First-principles data

## pyrochlore In2Pt2O7
DFT-r2SCAN results
electron effective mass: 1.20 m_e

## NaAs (P21/c)
DFT-r2SCAN results
shear modulus: 15.8 GPa
Young's modulus: 39.9 GPa
Poisson ratio: 0.27
density: 3.47 g/cm³
hydrostatic bulk modulus: 28.4 GPa
universal anisotropy index: 0.29

## AlGa3P2Sb2 (R3m, rhombohedral), [11-20] axis strained uniaxially by +1.2%
PET-OMAD-S (machine-learned potential) results
lowest optical phonon at the zone centre (negative if imaginary): 37.89 cm⁻¹

## SrGeF6 (Fm-3m, cubic), p-type carriers
r²SCAN+SOC results
remark: The holes are so heavy that they may hop rather than move in bands, which the calculation assumes
Seebeck coefficient at 900 K (doping 1e+18 per cm³): 918 μV/K
Seebeck coefficient at 900 K (doping 1e+19 per cm³): 720 μV/K
Seebeck coefficient at 900 K (doping 1e+20 per cm³): 521 μV/K
Seebeck coefficient at 900 K (doping 1e+21 per cm³): 322 μV/K

## BaSrCa2Ge2 (Pmn21)
HLE17 results
computed smallest direct gap: 0.619 eV

## TiFeP (Pnma)
DFT-r2SCAN results
formation energy: -0.99 eV/atom

## C8H6ClN (P-1, triclinic)
r²SCAN+D3(BJ) results
volume: 11.1 Å³/atom

## In2AuPd2 (P4/mbm, tetragonal)
DFT-r2SCAN results
volume: 18.2 Å³/atom

## C20H28CuN10O8 (P-1)
r²SCAN+rVV10 results
elastic constant (C45): -1.1 GPa
elastic constant (C46): -1.9 GPa
elastic constant (C56): -1.4 GPa

## Cr5As (C2/m)
DFT-r2SCAN results
field gradient Vzz (As): -8.72 ×10²¹ V/m²
field gradient's asymmetry (As): 0.41
quadrupole coupling size (As): 65.6 MHz
highest NQR line (As): 33.7 MHz

## Ag3GeO4 (P-43n, cubic)
DFT-HSE06 results
sizes of the largest moments within atomic spheres (Ag): 0.16 μB
sizes of the largest moments within atomic spheres (O): 0.14 μB

## Hf2WOs (Fm-3m)
DFT-r2SCAN results
spin polarisation of the current, negative for the minority spin: 0.00 %
lowest plasma frequency of any direction: 6.98 eV
highest plasma frequency of any direction: 6.98 eV
resistivity times mean free path: 6.8 10⁻¹⁶ Ω m²
resistivity times mean free path, along the best axis: 6.8 10⁻¹⁶ Ω m²
resistivity times mean free path, along the worst axis: 6.8 10⁻¹⁶ Ω m²